O12 Sc6 V1 (R-3) was studied in DFT (r2SCAN), where its conventional cell volume (hexagonal axes) equals 628.7 Å³, its number of formula units Z equals 3 and its volume per atom equals 11.03 Å³.
Within MACE-MPA-0 (machine-learned potential), Al1 Co1 Ga1 (P4_2/mmc) is found to have a conventional cell volume of 88.25 Å³, a number of formula units Z of 2 and a volume per atom of 14.71 Å³.
Bi4SnTe7 (P-3m1) was studied in vdW-DF3-opt2, where its conventional cell volume (Z = 1) equals 409.7 Å³ and its volume per atom equals 34.14 Å³.
Within hybrid DFT (HSE06), Ga2 Ru3 W1 (P4/mmm) is found to have a conventional cell volume (6 atoms) of 83.07 Å³ and a volume per atom of 13.85 Å³.
Cs8 Mg3 Te16 Zn9 (P2) was studied in DFT (r2SCAN), where its conventional cell volume equals 1292 Å³ and its number of formula units Z equals 1.
Within PBE0, galena (PbS) (Fm-3m) is found to have a conventional cell volume of 212.4 Å³ and a number of formula units Z of 4.
Cu1 Mn1 O1 Se1 (P-1) was studied in r2SCAN+rVV10, where its conventional cell volume equals 1275 Å³ and its number of formula units Z equals 20.
Within DFT (r2SCAN), Au1 P1 S1 (Pnma) is found to have a conventional cell volume of 242.3 Å³ and a number of formula units Z of 4.
Within hybrid DFT (HSE06), Al5 Ru3 (P-6m2) is found to have a conventional cell volume (Z = 1) of 115.4 Å³.
Mo2 O9 Ra3 (R-3c) was studied in DFT (r2SCAN), where its conventional cell volume (hexagonal axes) equals 1316 Å³ and its number of atoms in the cell equals 84.
F6 Li1 Pt1 Rb1 (P312) was studied in AM05, where its conventional cell volume equals 152.9 Å³, its number of atoms in the cell equals 9 and its volume per atom equals 16.99 Å³.
Within DFT (r2SCAN), Cd2 Hg8 S5 Se3 Te2 (C2) is found to have a conventional cell volume of 1149 Å³ and a number of atoms in the cell of 40.
Br2 Cl2 Ru1 (Cmmm) was studied in r2SCAN+rVV10, where its conventional cell volume (10 atoms) equals 250.3 Å³.
Within DFT (PBEsol), Fe2 Si2 Th1 (I4/mmm) is found to have a conventional cell volume of 152.3 Å³ and a number of formula units Z of 2.
Ba2 Pt1 (R-3m) was studied in SevenNet-l3i5 (machine-learned potential), where its conventional cell volume (hexagonal axes) equals 449.5 Å³ and its number of formula units Z equals 3.
Bi1 O6 Sb1 Zn2 (R-3) was studied in SevenNet-0 (machine-learned potential), where its conventional cell volume (hexagonal axes) equals 405.2 Å³ and its number of atoms in the cell equals 30.
L11 NiCu was studied in AM05, where its conventional cell volume (hexagonal axes, Z = 3) equals 64.15 Å³.
Within DFT (r2SCAN), Cs1 Fe2 K1 S4 (C2) is found to have a conventional cell volume of 445.3 Å³ and a number of formula units Z of 2.
Ca2 Ni1 P1 (Amm2) was studied in DFT (r2SCAN), where its conventional cell volume (8 atoms) equals 173.1 Å³.
Cu1 Ni6 Sb1 (P-6m2) was studied in DFT (r2SCAN), where its conventional cell volume (Z = 1) equals 93.44 Å³.
Within DFT (r2SCAN), As2 Ba1 Cu4 (R-3m) is found to have a conventional cell volume (hexagonal axes, Z = 3) of 376.0 Å³ and a volume per atom of 17.90 Å³.
orthorhombic zinc tin nitride (Pna2_1) was studied in HSE06+D3, where its conventional cell volume equals 209.8 Å³ and its number of atoms in the cell equals 16.
Within r2SCAN+rVV10, La2 Sb4 Sn1 (P-4m2) is found to have a conventional cell volume of 221.5 Å³, a number of formula units Z of 1 and a volume per atom of 31.64 Å³.
Within DFT (PBEsol), β-dimolybdenum nitride is found to have a conventional cell volume (Z = 4) of 141.4 Å³ and a volume per atom of 11.79 Å³.